## Sn₃PtY in I4mm
DFT-r2SCAN results
real part of the relative permittivity at 633 nm: 0.54
ε2 at 633 nm: 34

## Pd₃IrCa₂Si₄ in P4̄m2
DFT-r2SCAN results
real part of the relative permittivity at 633 nm: -8.0
ε2 at 633 nm: 14

## AgCaSrTe₃ in Cmcm
r2SCAN+rVV10 results
real part of the relative permittivity at 633 nm: 3.1
ε2 at 633 nm: 0.81

## Sc2MnRh5B2 in P4/mbm
DFT-r2SCAN results
real part of the relative permittivity at 633 nm: 0.22
ε2 at 633 nm: 22

## CuPtY₂ in P2₁/m
DFT-r2SCAN results
real part of the relative permittivity at 633 nm: -5.5
ε2 at 633 nm: 10

## Hf3Ni2Ir in Cmmm
DFT-r2SCAN results
real part of the relative permittivity at 633 nm: 0.18
ε2 at 633 nm: 14

## YCa₃Se₄ in Cmmm
r2SCAN+rVV10 results
real part of the relative permittivity at 633 nm: 2.8
ε2 at 633 nm: 0.62

## Zr₆C₅O in C2/m
DFT-r2SCAN results
real part of the relative permittivity at 633 nm: 5.0
ε2 at 633 nm: 7.0

## PtScP in Pnma
DFT-r2SCAN results
real part of the relative permittivity at 633 nm: 17
ε2 at 633 nm: 21

## MnP-type PdSi in Pnma
DFT-r2SCAN results
real part of the relative permittivity at 633 nm: 6.6
ε2 at 633 nm: 18

## ZnLa₅Se₄ in I4/m
r2SCAN+rVV10 results
real part of the relative permittivity at 633 nm: -2.1
ε2 at 633 nm: 5.9

## SnRh₄Y₂Ge₃ in P4̄m2
DFT-r2SCAN results
real part of the relative permittivity at 633 nm: -4.2
ε2 at 633 nm: 17

## Nb4Mo3Re in Pmmm
DFT-r2SCAN results
real part of the relative permittivity at 633 nm: -2.0
ε2 at 633 nm: 21

## Sn₆NiSr₂ in P3̄m1
DFT-r2SCAN results
real part of the relative permittivity at 633 nm: -7.0
ε2 at 633 nm: 21

## ScWB4 in P6/mmm
DFT-r2SCAN results
real part of the relative permittivity at 633 nm: -1.3
ε2 at 633 nm: 21

## Ca3Ag8Al in R3m
DFT-r2SCAN results
real part of the relative permittivity at 633 nm: -14
ε2 at 633 nm: 10

## Zn₆AuRh in Fmmm
DFT-r2SCAN results
real part of the relative permittivity at 633 nm: -11
ε2 at 633 nm: 19

## MgGa2Al2 in C2/c
DFT-r2SCAN results
real part of the relative permittivity at 633 nm: -49
ε2 at 633 nm: 26

## AlZrHfSc in Pmmm
DFT-r2SCAN results
real part of the relative permittivity at 633 nm: -8.7
ε2 at 633 nm: 23

## SrAuZn2In in I4mm
DFT-r2SCAN results
real part of the relative permittivity at 633 nm: -15
ε2 at 633 nm: 22

## Y2Pt4InSi3 in P-4m2
DFT-r2SCAN results
real part of the relative permittivity at 633 nm: -1.7
ε2 at 633 nm: 11

## Ru₃Sc₃Pa in R3m
DFT-r2SCAN results
real part of the relative permittivity at 633 nm: 11
ε2 at 633 nm: 25

## SnRu₂La₂ in C2/c
DFT-r2SCAN results
real part of the relative permittivity at 633 nm: 2.2
ε2 at 633 nm: 25

## Co₃Mn in Fm3̄m
DFT-r2SCAN results
real part of the relative permittivity at 633 nm: -13
ε2 at 633 nm: 22